Within r2SCAN, RuO₃ (space group P6₃22) is found to have a light transmittance τ_v of a 10 nm layer of 33 %, a hyperbolic spectral bandwidth Δ(ħω) of 0.00 eV and a mean imaginary dielectric constant ε₂ due to interband transitions at wavelengths of 800 to 2500 nm of 43. ScNbC2 (space group P63/mmc) was studied in r2SCAN, where its light transmittance τ_v of a 10 nm layer equals 36 %, its hyperbolic spectral bandwidth Δ(ħω) equals 0.00 eV and its mean imaginary dielectric constant ε₂ due to interband transitions at wavelengths of 800 to 2500 nm equals 29. T′-La2PdO4 (space group I4/mmm) was studied in r2SCAN, where its light transmittance τ_v of a 10 nm layer equals 88 %, its hyperbolic spectral bandwidth Δ(ħω) equals 0.59 eV and its mean imaginary dielectric constant ε₂ due to interband transitions at wavelengths of 800 to 2500 nm equals 0.56. AgCaSr (space group Pnma) was studied in r2SCAN, where its light transmittance τ_v of a 10 nm layer equals 53 %, its hyperbolic spectral bandwidth Δ(ħω) equals 0.00 eV and its mean imaginary dielectric constant ε₂ due to interband transitions at wavelengths of 800 to 2500 nm equals 32.